| Crystal | Symmetry | Theory | Result |
|---|---|---|---|
| alpha-NaN3 | - | r2SCAN meta-GGA | volume of the conventional unit cell (Z = 2) 110.3 Å³ |
| AuRaNa | Cmcm, #63 | r2SCAN meta-GGA | unit-cell volume 454.9 Å³; number of formula units Z 4; volume per atom 37.91 Å³ |
| Pt2NiCu3 | P-3m1 | EAM (force field) | volume of the unit cell (Z = 1) 74.87 Å³ |
| SrLi2SiTe4 | I-42m, #121 | r2SCAN+rVV10 | volume of the conventional unit cell 474.4 Å³; number of formula units Z 2 |
| CH6O8P2Pu | P21/c, #14 | r2SCAN+rVV10 | cell volume V (72 atoms) 694.8 Å³; volume per atom 9.650 Å³ |
| MgCu2O2 | P41212, #92 | HSE06 hybrid DFT | cell volume V (Z = 4) 245.2 Å³; volume per atom 12.26 Å³ |
| Co7Ge4 | Cm, #8 | r2SCAN meta-GGA | unit-cell volume (Z = 2) 267.5 Å³; volume per atom 12.16 Å³ |
| chalcopyrite AlAgSe2 | - | OFR2 | volume of the conventional unit cell (Z = 4) 385.4 Å³ |
| MgTiOsSi | F-43m | DFT (PBE) | unit cell volume (16 atoms) 232.0 Å³; volume per atom 14.50 Å³ |
| CdAs2O6 | P-31m, #162 | DFT-LDA | unit cell volume (9 atoms) 98.31 Å³ |
| Bi5TiY3 | P63/mcm, #193 | r2SCAN+rVV10 | unit cell volume 486.4 Å³; number of formula units Z 2 |
| YLaK2O4 | P2/m, #10 | r2SCAN+D3(BJ) | unit cell volume (Z = 1) 136.5 Å³ |
| CaICl | C2/m | r2SCAN+rVV10 | unit cell volume 410.2 Å³; number of formula units Z 4 |
| AlGaAsSb | R3m, #160 | DFT (PBE) | volume of the conventional unit cell (hexagonal axes, 12 atoms) 320.6 Å³; volume per atom 26.72 Å³ |
| Zr3HfS8 | R-3m, #166 | HSE06+D3 | volume of the unit cell (hexagonal axes, 36 atoms) 849.3 Å³; volume per atom 23.59 Å³ |
| SnZrAl6 | Amm2, #38 | r2SCAN meta-GGA | unit cell volume (Z = 2) 287.8 Å³; volume per atom 17.99 Å³ |
| Ni3Co2RuTa2 | Amm2, #38 | r2SCAN+rVV10 | cell volume V (16 atoms) 197.4 Å³ |
| GaAuHf4 | I422, #97 | vdW-DF3-opt2 | conventional cell volume 236.5 Å³; number of atoms in the cell 12; volume per atom 19.71 Å³ |
| Mg4Cu4Au | I4/mmm, #139 | DFT (PBEsol) | unit-cell volume (18 atoms) 272.9 Å³ |
| NiSePS2 | C2, #5 | PBE+D3(BJ) | unit cell volume (20 atoms) 372.0 Å³; volume per atom 18.60 Å³ |
| CsMnP | P4/nmm | r2SCAN meta-GGA | cell volume V 165.6 Å³; number of atoms in the cell 6 |
| Al2Ta | P6/mmm, #191 | PET-OMAD-S (machine-learned potential) | volume of the conventional unit cell (3 atoms) 47.82 Å³ |
| C5FeO5 | C2/c, #15 | HSE06+D3 | cell volume (Z = 4) 699.5 Å³ |
| MoRb2O2S2 | C2/c, #15 | r2SCAN meta-GGA | unit cell volume 722.6 Å³; number of formula units Z 4; volume per atom 25.81 Å³ |